First-principles data

PET-OMAD-S (machine-learned potential) predicts that InGaNAs in Cm has a unit cell volume of 300.1 Å³ and a number of formula units Z of 4. PBE+D3(BJ) predicts that monoclinic VW₃S₂Se₆ in Pm has a unit-cell volume of 228.2 Å³ and a number of formula units Z of 1. rev-vdW-DF2 gives L12 In₃Y a volume of the conventional unit cell of 97.02 Å³ and a number of atoms in the cell of 4. PBEsol predicts that monoclinic AlGa₃N₄ in Cm has a volume of the unit cell of 178.2 Å³ and a number of formula units Z of 2. PET-MAD-S 1.6 (machine-learned potential) gives orthorhombic Nb₃SiC in Cmcm a unit cell volume (20 atoms) of 287.7 Å³ and a volume per atom of 14.38 Å³. PBEsol gives Sr2LaRuO6 in R-3 a unit-cell volume (hexagonal axes, Z = 3) of 436.0 Å³. rigid-ion Morse (force field) predicts that monoclinic SnGeSi₂O₈ in P2/m has a volume of the conventional unit cell of 113.4 Å³, a number of atoms in the cell of 12 and a volume per atom of 9.451 Å³. PBEsol gives cubic GaZnMn₂ in Fm3̄m a cell volume V (Z = 4) of 199.3 Å³. MACE-MPA-0 (machine-learned potential) gives wolframite-type MoMnO₄ in P2/c (remark: not the ground state) a unit cell volume of 145.4 Å³, a number of formula units Z of 2 and a volume per atom of 12.12 Å³. PBEsol gives tetragonal CdMgNa₂As₂ in P4̄m2 a unit cell volume (6 atoms) of 137.2 Å³. r2SCAN predicts that orthorhombic ScAsSe in Pnma has a cell volume (12 atoms) of 237.6 Å³ and a volume per atom of 19.80 Å³. r²SCAN+rVV10 gives monoclinic RuNbS₄ in Pc a conventional cell volume of 1218 Å³ and a number of formula units Z of 12. PBEsol gives monoclinic Al₂CuCo₃ in Cm a unit-cell volume (Z = 2) of 137.6 Å³. PBE+D3(BJ) gives hexagonal GaInSe₂ in P6̄m2 a volume of the conventional unit cell of 215.5 Å³ and a number of formula units Z of 2. HSE06 gives monoclinic Al₂GaBN₄ in Pm a unit cell volume of 75.07 Å³ and a number of formula units Z of 1. SevenNet-l3i5 (machine-learned potential) gives GeHf2O6 in C222 a unit-cell volume of 400.3 Å³, a number of formula units Z of 2 and a volume per atom of 22.24 Å³. PBEsol predicts that hexagonal YSF in P6̄m2 has a cell volume V of 49.15 Å³, a number of formula units Z of 1 and a volume per atom of 16.38 Å³. PET-MAD-S 1.6 (machine-learned potential) gives orthorhombic Pd₃LaGe in Imma a conventional cell volume of 399.8 Å³ and a number of formula units Z of 4. r2SCAN predicts that monoclinic Al₂Au₄Gd₃ in C2/m has a unit cell volume of 389.2 Å³ and a number of formula units Z of 2. r2SCAN predicts that monoclinic Ni₆Y₃N in P2₁/m has a unit-cell volume of 1169 Å³ and a number of formula units Z of 8. PBEsol predicts that In2Al5P3As4 in R3m has a conventional cell volume (hexagonal axes) of 974.1 Å³ and a number of atoms in the cell of 42. TM predicts that orthorhombic Cu₃Ni in Cmmm has a cell volume V of 88.05 Å³ and a number of formula units Z of 2. SCAN predicts that cubic In in Pm3̄m has a unit cell volume (1 atom) of 27.31 Å³. r2SCAN predicts that monoclinic Na₆AsPS₈ in Pm has a volume of the conventional unit cell of 422.6 Å³ and a number of formula units Z of 1. PBEsol predicts that Zn2As2O7 in P-1 has a cell volume V (22 atoms) of 264.2 Å³ and a volume per atom of 12.01 Å³. LAK gives orthorhombic ZnSnN2 in Pna21 a cell volume of 223.1 Å³ and a number of atoms in the cell of 16. PBE+U predicts that monoclinic V₂ZnRb₂O₇ in Cc has a unit cell volume of 1011 Å³, a number of formula units Z of 4 and a volume per atom of 21.07 Å³. HSE06 predicts that full-Heusler Ni2HfSn in Fm-3m has a unit cell volume of 241.8 Å³ and a number of atoms in the cell of 16. r²SCAN+D3(BJ) gives rhombohedral AlNaTe₂ in R3̄m a volume of the unit cell (hexagonal axes) of 316.9 Å³, a number of formula units Z of 3 and a volume per atom of 26.41 Å³. PW91 gives cubic CrSi₂ in Fm3̄m a conventional cell volume of 182.2 Å³, a number of atoms in the cell of 12 and a volume per atom of 15.18 Å³. r2SCAN gives rhombohedral Ag₅IO₆ in R3̄c a unit cell volume (hexagonal axes, Z = 6) of 979.2 Å³. PBEsol predicts that CoFe2O4 in Imma has a cell volume (28 atoms) of 276.6 Å³ and a volume per atom of 9.880 Å³.